formula & space group & functional & zero-frequency birefringence at the independent-particle level & n(0) (IPA) \\
\hline
Sc3VO6 & R-3 & r2SCAN+U with independent particles and r2SCAN+U's gap, at long wavelengths & 0.013 & 2.15 \\
Au2(SeO3)2(SeO4) & Cmc21 & r2SCAN with independent particles and HSE06's gap, at long wavelengths & 0.216 & 2.02 \\
Li2TiTeO6 & P2/c & r2SCAN with independent particles and HSE06's gap, at long wavelengths & 0.159 & 1.97 \\